DFT (PBEsol) run on D022 TaAl3 [I4/mmm], -1% isotropic strain within the (001) plane (remark: without LO-TO splitting) finished: highest zone-center phonon frequency = 375 cm⁻¹
DFT (r2SCAN) run on ordered CuIn0.5Al0.5Se2 [I-4] (remark: without LO-TO splitting) finished: highest zone-center phonon frequency = 343 cm⁻¹
r2SCAN+U run on Li2GeVO5 [P4/nmm] (remark: without LO-TO splitting) finished: highest zone-center phonon frequency = 929 cm⁻¹
DFT (PBEsol) run on ZnAl6SnN8 [P-42m] (remark: without LO-TO splitting) finished: highest zone-center phonon frequency = 771 cm⁻¹
SevenNet-l3i5 (machine-learned potential) run on C40 VSi2 [P6222], +2.25% shear strain between [11-20] and [1-100] (remark: without LO-TO splitting) finished: highest zone-center phonon frequency = 400 cm⁻¹
MACE-MPA-0 (machine-learned potential) run on Mg4Pt2GaGe [P-6m2] (remark: without LO-TO splitting) finished: highest zone-center phonon frequency = 316 cm⁻¹
DFT (PBEsol) run on AlGaS5 [I-4] (remark: without LO-TO splitting) finished: highest zone-center phonon frequency = 466 cm⁻¹
PET-OMAD-S (machine-learned potential) run on Zn3Hg3Se5Te [P3m1] (remark: without LO-TO splitting) finished: highest zone-center phonon frequency = 223 cm⁻¹
r2SCAN+rVV10 run on CaThBr6 [Pmma] (remark: has imaginary modes; without LO-TO splitting) finished: highest zone-center phonon frequency = 206 cm⁻¹
hybrid DFT (HSE06) run on Mn2Ge [P6_3/mmc], +0.5% isotropic strain within the (0001) plane (remark: doubtful; without LO-TO splitting) finished: highest zone-center phonon frequency = 216 cm⁻¹
DFT (PBEsol) run on Mg2BN2Br [C2/c], at 4 GPa (remark: without LO-TO splitting) finished: highest zone-center phonon frequency = 1773 cm⁻¹
PET-OMAD-S+D3(BJ) (machine-learned potential) run on ordered Hf0.75Ti0.25SSe [Cm] (remark: without LO-TO splitting) finished: highest zone-center phonon frequency = 340 cm⁻¹
r2SCAN+U run on MnPdAsO6 [C2/c] (remark: without LO-TO splitting) finished: highest zone-center phonon frequency = 691 cm⁻¹
r2SCAN+D3(BJ) run on LiO2Cl [Cmcm], at 2 GPa (remark: without LO-TO splitting) finished: highest zone-center phonon frequency = 859 cm⁻¹
hybrid DFT (HSE06) run on ordered Cd0.8Hg0.2S0.8Te0.2 [Imm2] (remark: without LO-TO splitting) finished: highest zone-center phonon frequency = 276 cm⁻¹
DFT (PBEsol) run on PtSbSe [Pmn2_1] (remark: without LO-TO splitting) finished: highest zone-center phonon frequency = 210 cm⁻¹